DFT results

When CuGaTe2 in Pm (+1.6% biaxial strain in the (001) plane) is calculated with PBEsol+D3(BJ), the computed band gap is 0.00 eV. Experiment gives CuGaTe2 (I-42d) a band gap of 1.24 eV (300 K, p-type).
When RaPb2S3 in Immm is calculated with HSE06, the computed band gap is 2.15 eV.
We ran HSE06 on Rb3LiMn2Br8 in P-3m1 and found that its computed band gap is 4.74 eV.
We ran r2SCAN on Ca2Cu3Ga in R-3m and found that its computed band gap is 0.00 eV.
When Ge3SiO8 in Immm (on the lattice of Sn3SiO8) is calculated with B3LYP+SOC, the computed band gap is 1.80 eV.
When Na4Er3BiS8 in R-3m is calculated with HSE06 (remark: 4f levels left out), the computed band gap is 3.20 eV.
When La3Zn9Ga2 in Immm is calculated with r2SCAN, the computed band gap is 0.00 eV.
When C14H8AgN5 in C2/c is calculated with HSE06, the computed band gap is 2.72 eV.
When Ag8CuIn3 in P3m1 is calculated with HISS, the computed band gap is 0.00 eV.
We ran HSE06 on GdErH2Br4 in P-6m2 (remark: 4f levels left out) and found that its computed band gap is 4.58 eV.
We ran rVV10 on orthorhombic CuFe2S3 and found that its computed band gap is 0.19 eV.
We ran HISS+SOC on Hg8S6TeSe in Pm and found that its computed band gap is 0.62 eV.
When MnAl2I6Br2 in C2/m is calculated with HSE06, the computed band gap is 3.80 eV.
When GdTc2P2 in I4/mmm is calculated with r2SCAN, the computed band gap is 0.00 eV.
When HfZr3Co4Pd4In4 in P-43m (on the lattice of HfZr3Co4Ni4In4) is calculated with HSE06, the computed band gap is 0.00 eV.
We ran HSE06 on bismuth antimonate in P2_1/c and found that its computed band gap is 3.07 eV.
We ran GW (G0W0@r2SCAN) on MgHg3S4 in R3m (+0.8% biaxial strain in the (0001) plane) and found that its computed band gap is 0.72 eV.
When Ca3Cd7(OH)10Cl10 in P3m1 is calculated with HSE06+D3, the computed band gap is 4.34 eV.
We ran r2SCAN on Sc3InAl2N6 in Amm2 (+2.4% uniaxial strain along [010], other dimensions held) and found that its computed band gap is 1.17 eV.
When the (110) surface of LaOH in F-43m (11.9 Å film) is calculated with HSE12s, the computed band gap is 4.24 eV.
We ran r2SCAN+rVV10 on HfZrS2Te2 in P3m1 and found that its computed band gap is 0.00 eV.
When Nb2Ru2CN in Imma is calculated with HSE06, the computed band gap is 0.00 eV.
We ran HSE06 on Sr3H5Cl in Cmcm and found that its computed band gap is 3.22 eV.
We ran PBEsol on BaAl2Te4 in Cccm and found that its computed band gap is 1.45 eV.
When Ce3Pd3Bi4 in I-43d is calculated with r2SCAN+rVV10, the computed band gap is 0.00 eV.
We ran LDA on Nb8Pt in Fmmm and found that its computed band gap is 0.00 eV.
We ran r2SCAN on Gd2Mg2O5 in P-1 and found that its computed band gap is 3.81 eV.
When Ba2YScTe5 in Cmc2_1 is calculated with HSE06, the computed band gap is 1.57 eV.
When LaMgSn in Pnma is calculated with r2SCAN, the computed band gap is 0.00 eV.
We ran PBEsol+DMFT on FeCo2Si in P4/mmm (on the lattice of FeCo2Ga) and found that its computed band gap is 0.00 eV.
We ran r2SCAN+rVV10 on AgCuHgSnSe4 in I-4 and found that its computed band gap is 0.00 eV.
We ran r2SCAN+U on RbCrPuO6 in P2_1 and found that its computed band gap is 1.84 eV.